{"compound": "orthorhombic IrZnGe2 (iridium zinc germanide)", "space_group": "Cmcm", "method": "DFT-r2SCAN", "remark": "metallic, and in good metals electrons carry most of the heat", "B/G": 2.44, "longitudinal wave velocity [km/s]": 4.60, "transverse elastic wave velocity vt [km/s]": 2.37, "average speed of sound [km/s]": 2.65, "Debye temperature [K]": 313, "minimal lattice thermal conductivity (k_min) [W/m·K]": 0.82}
{"compound": "monoclinic CrFe5 intermetallic", "space_group": "C2/m", "method": "DFT-r2SCAN", "remark": "metallic, and in good metals electrons carry most of the heat", "B/G": 1.81, "longitudinal wave velocity [km/s]": 5.86, "transverse elastic wave velocity vt [km/s]": 3.31, "average speed of sound [km/s]": 3.68, "Debye temperature [K]": 480, "minimal lattice thermal conductivity (k_min) [W/m·K]": 1.3}
{"compound": "triclinic RhV3S6 (rhodium vanadium sulfide)", "space_group": "P-1", "method": "DFT-r2SCAN", "B/G": 1.40, "longitudinal wave velocity [km/s]": 5.96, "transverse elastic wave velocity vt [km/s]": 3.60, "average speed of sound [km/s]": 3.98, "Debye temperature [K]": 464, "minimal lattice thermal conductivity (k_min) [W/m·K]": 1.1}
{"compound": "Pd3PtGe4", "space_group": "Pm", "method": "DFT-r2SCAN", "remark": "metallic, and in good metals electrons carry most of the heat", "B/G": 2.51, "longitudinal wave velocity [km/s]": 4.58, "transverse elastic wave velocity vt [km/s]": 2.34, "average speed of sound [km/s]": 2.62, "Debye temperature [K]": 308, "minimal lattice thermal conductivity (k_min) [W/m·K]": 0.80}
{"compound": "orthorhombic YAl4 intermetallic", "space_group": "Imma", "method": "DFT-r2SCAN", "remark": "metallic, and in good metals electrons carry most of the heat", "B/G": 1.41, "longitudinal wave velocity [km/s]": 6.76, "transverse elastic wave velocity vt [km/s]": 4.08, "average speed of sound [km/s]": 4.51, "Debye temperature [K]": 505, "minimal lattice thermal conductivity (k_min) [W/m·K]": 1.2}
{"compound": "triclinic Sr2NiIrO6 (strontium nickel iridium oxide)", "space_group": "P1", "method": "r2SCAN+U", "B/G": 3.68, "longitudinal wave velocity [km/s]": 5.37, "transverse elastic wave velocity vt [km/s]": 2.40, "average speed of sound [km/s]": 2.71, "Debye temperature [K]": 351, "minimal lattice thermal conductivity (k_min) [W/m·K]": 1.1}
{"compound": "orthorhombic Sc6CuAu5 intermetallic", "space_group": "Cmmm", "method": "DFT-r2SCAN", "remark": "metallic, and in good metals electrons carry most of the heat", "B/G": 2.76, "longitudinal wave velocity [km/s]": 4.13, "transverse elastic wave velocity vt [km/s]": 2.04, "average speed of sound [km/s]": 2.29, "Debye temperature [K]": 256, "minimal lattice thermal conductivity (k_min) [W/m·K]": 0.64}
{"compound": "monoclinic ZrCu intermetallic", "space_group": "P21/m", "expt.": "ZrCu (amorphous): transverse speed of sound 1.98 km/s (ultrasonic velocity), Debye temperature 231 K", "method": "DFT-r2SCAN", "remark": "metallic, and in good metals electrons carry most of the heat", "B/G": 3.32, "longitudinal wave velocity [km/s]": 4.88, "transverse elastic wave velocity vt [km/s]": 2.26, "average speed of sound [km/s]": 2.54, "Debye temperature [K]": 292, "minimal lattice thermal conductivity (k_min) [W/m·K]": 0.78}
{"compound": "Ca2Pt7Al12", "space_group": "P-6", "method": "DFT-r2SCAN", "remark": "metallic, and in good metals electrons carry most of the heat", "B/G": 2.71, "longitudinal wave velocity [km/s]": 4.81, "transverse elastic wave velocity vt [km/s]": 2.39, "average speed of sound [km/s]": 2.68, "Debye temperature [K]": 311, "minimal lattice thermal conductivity (k_min) [W/m·K]": 0.81}
{"compound": "BaAu2GeSe3S", "space_group": "P1", "method": "r2SCAN+rVV10", "B/G": 3.20, "longitudinal wave velocity [km/s]": 2.69, "transverse elastic wave velocity vt [km/s]": 1.26, "average speed of sound [km/s]": 1.42, "Debye temperature [K]": 141, "minimal lattice thermal conductivity (k_min) [W/m·K]": 0.32}
{"compound": "BaSr3Pd8", "space_group": "R3m", "method": "DFT-r2SCAN", "remark": "metallic, and in good metals electrons carry most of the heat", "B/G": 2.69, "longitudinal wave velocity [km/s]": 3.95, "transverse elastic wave velocity vt [km/s]": 1.97, "average speed of sound [km/s]": 2.21, "Debye temperature [K]": 240, "minimal lattice thermal conductivity (k_min) [W/m·K]": 0.59}
{"compound": "tetragonal Y2Ru5SnSi2 (yttrium ruthenium tin silicide)", "space_group": "P4/mbm", "method": "DFT-r2SCAN", "remark": "metallic, and in good metals electrons carry most of the heat", "B/G": 1.94, "longitudinal wave velocity [km/s]": 5.89, "transverse elastic wave velocity vt [km/s]": 3.26, "average speed of sound [km/s]": 3.63, "Debye temperature [K]": 426, "minimal lattice thermal conductivity (k_min) [W/m·K]": 1.1}
{"compound": "SrHgO2", "space_group": "R-3m", "method": "DFT-r2SCAN", "B/G": 4.59, "longitudinal wave velocity [km/s]": 3.52, "transverse elastic wave velocity vt [km/s]": 1.45, "average speed of sound [km/s]": 1.64, "Debye temperature [K]": 179, "minimal lattice thermal conductivity (k_min) [W/m·K]": 0.48}
{"compound": "triclinic C22H28N2O4", "space_group": "P-1", "method": "r2SCAN+rVV10", "B/G": 2.18, "longitudinal wave velocity [km/s]": 4.05, "transverse elastic wave velocity vt [km/s]": 2.16, "average speed of sound [km/s]": 2.41, "Debye temperature [K]": 353, "minimal lattice thermal conductivity (k_min) [W/m·K]": 1.1}
{"compound": "MnNbO4", "space_group": "Pm", "method": "r2SCAN+U", "B/G": 1.72, "longitudinal wave velocity [km/s]": 6.08, "transverse elastic wave velocity vt [km/s]": 3.48, "average speed of sound [km/s]": 3.87, "Debye temperature [K]": 506, "minimal lattice thermal conductivity (k_min) [W/m·K]": 1.4}
{"compound": "Ba3Sc2O5F2", "space_group": "I4/mmm", "method": "DFT-r2SCAN", "B/G": 2.16, "longitudinal wave velocity [km/s]": 5.47, "transverse elastic wave velocity vt [km/s]": 2.93, "average speed of sound [km/s]": 3.27, "Debye temperature [K]": 387, "minimal lattice thermal conductivity (k_min) [W/m·K]": 0.99}
{"compound": "tetragonal Zr4PtAg intermetallic", "space_group": "P4/mmm", "method": "DFT-r2SCAN", "remark": "metallic, and in good metals electrons carry most of the heat", "B/G": 2.47, "longitudinal wave velocity [km/s]": 4.64, "transverse elastic wave velocity vt [km/s]": 2.38, "average speed of sound [km/s]": 2.66, "Debye temperature [K]": 289, "minimal lattice thermal conductivity (k_min) [W/m·K]": 0.69}
{"compound": "rhombohedral KZn2(BO3)Br2", "space_group": "R32", "method": "DFT-r2SCAN", "B/G": 2.57, "longitudinal wave velocity [km/s]": 4.07, "transverse elastic wave velocity vt [km/s]": 2.06, "average speed of sound [km/s]": 2.31, "Debye temperature [K]": 244, "minimal lattice thermal conductivity (k_min) [W/m·K]": 0.57}
{"compound": "Sr4GeSi3", "space_group": "Pmm2", "method": "DFT-r2SCAN", "remark": "metallic, and in good metals electrons carry most of the heat", "B/G": 1.38, "longitudinal wave velocity [km/s]": 4.88, "transverse elastic wave velocity vt [km/s]": 2.96, "average speed of sound [km/s]": 3.28, "Debye temperature [K]": 321, "minimal lattice thermal conductivity (k_min) [W/m·K]": 0.65}
{"compound": "rhombohedral Bi2ZnPdO6 (bismuth zinc palladium oxide)", "space_group": "R3", "method": "DFT-r2SCAN", "B/G": 3.11, "longitudinal wave velocity [km/s]": 4.28, "transverse elastic wave velocity vt [km/s]": 2.03, "average speed of sound [km/s]": 2.29, "Debye temperature [K]": 292, "minimal lattice thermal conductivity (k_min) [W/m·K]": 0.86}
{"compound": "ScZrCu2", "space_group": "P4/mmm", "method": "DFT-r2SCAN", "remark": "metallic, and in good metals electrons carry most of the heat", "B/G": 2.81, "longitudinal wave velocity [km/s]": 4.99, "transverse elastic wave velocity vt [km/s]": 2.45, "average speed of sound [km/s]": 2.75, "Debye temperature [K]": 318, "minimal lattice thermal conductivity (k_min) [W/m·K]": 0.83}
{"compound": "tetragonal Ca2MnPd3Ge4 (calcium manganese palladium germanide)", "space_group": "P-4m2", "method": "DFT-r2SCAN", "remark": "metallic, and in good metals electrons carry most of the heat", "B/G": 3.20, "longitudinal wave velocity [km/s]": 4.44, "transverse elastic wave velocity vt [km/s]": 2.08, "average speed of sound [km/s]": 2.35, "Debye temperature [K]": 262, "minimal lattice thermal conductivity (k_min) [W/m·K]": 0.68}
{"compound": "orthorhombic Y4Zn5Ge6 (yttrium zinc germanide)", "space_group": "Cmc21", "method": "DFT-r2SCAN", "remark": "metallic, and in good metals electrons carry most of the heat", "B/G": 1.44, "longitudinal wave velocity [km/s]": 5.06, "transverse elastic wave velocity vt [km/s]": 3.04, "average speed of sound [km/s]": 3.36, "Debye temperature [K]": 369, "minimal lattice thermal conductivity (k_min) [W/m·K]": 0.84}
{"compound": "tetragonal Hf2TiO6 (hafnium titanium oxide)", "space_group": "P42/mnm", "method": "DFT-r2SCAN", "B/G": 2.05, "longitudinal wave velocity [km/s]": 6.96, "transverse elastic wave velocity vt [km/s]": 3.79, "average speed of sound [km/s]": 4.22, "Debye temperature [K]": 552, "minimal lattice thermal conductivity (k_min) [W/m·K]": 1.6}